First-principles data

formula; system; method; remark; computed optical gap [eV]
rocksalt MgS; r2SCAN-optimized structure; r2SCAN with independent particles and HSE06's gap, where absorption reaches 1 per μm; by direct transitions alone, 1.05 eV above the indirect gap; 4.85